First-principles data

Within r²SCAN+U, MnIn2TiO6 [R3] is found to have a log moment slope with log volume of 0.00 and a hydrostatic bulk modulus of 164 GPa.
Within r²SCAN+U+rVV10, manganese(II) chloride [P-3m1] is found to have a volume of 22.8 Å³ per atom.
A S interstitial in sulvanite (VCu3S4) (in the growth limit that most favours this defect) was studied in r²SCAN with HSE06 band edges, where its formation energy with Fermi level at valence band top (charge +1) equals 1.50 eV, its formation energy with Fermi level at valence band top (charge 0) equals 1.84 eV and its formation energy with Fermi level at valence band top (charge -1) equals 3.48 eV.
Within r²SCAN+rVV10, C7H5N3O [P21/c] is found to have an energy above hull of 379 meV/atom, a cohesive energy of 5.12 eV/atom and a density of 1.54 g/cm³.
AlNi on amorphous HfSiO4 was studied in r²SCAN (remark: a learned potential made the glass; this method failed a lab check: effective work function on HfO₂), where its effective work function equals 4.121 eV.
Within r²SCAN+rVV10, Cs3PuSb2Te6 [C2/m] is found to have a mean Bader basin volume (Cs) of 40.6 Å³, a mean Bader basin volume (Pu) of 24.0 Å³, a mean Bader basin volume (Sb) of 25.7 Å³ and a mean Bader basin volume (Te) of 46.5 Å³.
CB electrons in SnPtSe4 [C2/m] was studied in HSE06+SOC, where its Seebeck coefficient at 300 K (doping 1e+18 per cm³) equals -516 μV/K, its Seebeck coefficient at 300 K (doping 1e+19 per cm³) equals -324 μV/K, its Seebeck coefficient at 300 K (doping 1e+20 per cm³) equals -171 μV/K and its Seebeck coefficient at 300 K (doping 1e+21 per cm³) equals -76 μV/K.
Within r²SCAN, KSr(CO3)F [P-6m2] is found to have a mean Bader basin volume (K) of 20.5 Å³, a mean Bader basin volume (Sr) of 16.3 Å³, a mean Bader basin volume (C) of 3.5 Å³, a mean Bader basin volume (O) of 16.4 Å³ and a mean Bader basin volume (F) of 19.0 Å³.
Within HSE06+SOC, CaBiO3 [R3] is found to have a undoped Seebeck coefficient (900 K) of -387 μV/K.
C on N's site next to Li on Ga's site in wurtzite GaN [P63mc] was studied in r²SCAN (remark: C_N–Li_Ga(+5) can rearrange into a lower defect; C_N–Li_Ga(+5) may not be converged; C_N–Li_Ga can rearrange into a lower defect), where its metastable transition level above valence band (+5/+4) equals -0.46 eV.
SnZr3O8 [P-43m] was studied in r²SCAN, where its strongest infrared line equals 432 cm-1, its strongest infrared line's intensity equals 3783 km/mol, its total infrared intensity equals 13199 km/mol and its highest polar longitudinal frequency equals 728 cm-1.
Ti2Co5AlB2 [P4/mbm] was studied in r²SCAN, where its plasma frequency equals 2.88 eV, its rms Fermi velocity equals 2.87 ×10⁵ m/s, its resistivity times mean free path equals 19.0 ×10⁻¹⁶ Ω m², its lowest plasma frequency equals 1.63 eV, its highest plasma frequency equals 4.42 eV and its resistivity times mean free path along best axis equals 9.16 ×10⁻¹⁶ Ω m².